Simulation summary

At the r2SCAN level, TaReB in Ima2, no. 46 shows a net moment of 0.00 μB/atom.